First-principles data

Formula	Symmetry	Theory	Result
Pt2Cu3Al3	P-62m	SevenNet-l3i5 (machine-learned potential)	cell volume 115.1 Å³; number of formula units Z 1
In2 N1 Zn6	Fm3̄m, cubic	HSE	cell volume 583.5 Å³; number of atoms in the cell 36
CaMgS2	R-3m	DFT-LDA	cell volume (hexagonal axes, Z = 3) 231.5 Å³
Cs3 Cu2 I5	Pnma, orthorhombic	r2SCAN-L	cell volume 1726 Å³; number of formula units Z 4
rock salt cobaltous oxide	-	r2SCAN+rVV10	cell volume (Z = 4) 74.96 Å³; volume per atom 9.370 Å³
As1 B2 Ga2 In2 Sb5	Pmm2, orthorhombic	r²SCAN	cell volume 308.7 Å³; number of atoms in the cell 12; volume per atom 25.72 Å³
WGeSi	I4mm	GGA-PBEsol	cell volume (Z = 2) 85.00 Å³
Fe1 La1 Mo1 O6 Sr1	P2₁, monoclinic	r2SCAN+U	cell volume 254.8 Å³; number of formula units Z 2
Ga2Al4NAs5	P3m1	PET-OMAD-S (machine-learned potential)	cell volume (Z = 1) 249.8 Å³; volume per atom 20.82 Å³
Fe1 H1 In2 O5	C2/c, monoclinic	r2SCAN+rVV10	cell volume (Z = 4) 389.2 Å³
Cu3 O6 Y1	P6₃mc, hexagonal	r²SCAN	cell volume (Z = 2) 227.4 Å³; volume per atom 11.37 Å³
MgZnS2	Pna21	r²SCAN	cell volume 337.9 Å³; number of formula units Z 4
Ga1 Na1 P2 Rb4	Ibam, orthorhombic	GGA-PBEsol	cell volume (32 atoms) 1308 Å³
Ga4 Mn1	Im3̄m, cubic	vdW-DF2	cell volume 195.5 Å³; number of formula units Z 2
Au2 Br1 Cl3 Rb6	C2/m, monoclinic	r2SCAN+rVV10	cell volume 900.7 Å³; number of formula units Z 2
Ru5Co	P-3m1	GGA-PBE	cell volume 160.0 Å³; number of atoms in the cell 12
Ga1 Gd2 Ge1	Amm2, orthorhombic	r²SCAN	cell volume 190.6 Å³; number of atoms in the cell 8
MgLa2O4	I4/mmm	GGA-PBEsol	cell volume (14 atoms) 186.2 Å³
Cd3 Mg3 S1 Se5	P3m1, trigonal	M06-SX	cell volume 320.1 Å³; number of atoms in the cell 12
La3AuGa2	P4/mmm	SOGGA	cell volume (6 atoms) 150.8 Å³
MoPdNi2Ge2	P4mm	r²SCAN	cell volume (Z = 1) 81.25 Å³; volume per atom 13.54 Å³
Ga1 Ge2 Ni9	P3̄m1, trigonal	r2SCAN+rVV10	cell volume (12 atoms) 131.2 Å³
C2Si3	C2/m	GGA-PBEsol	cell volume 233.5 Å³; number of atoms in the cell 20
Cu2ZrS3	C2/c	r²SCAN	cell volume 453.4 Å³; number of atoms in the cell 24